[HSE06] BeCd6Se7 (space group R3): volume of the unit cell (hexagonal axes) = 1128 Å³, number of formula units Z = 3